Computed values

crystal  space group  theory  unit cell volume (20 atoms) [Å³]
Ba$_{2}$Cu$_{2}$HfS$_{5}$  #12  r2SCAN+rVV10  436.6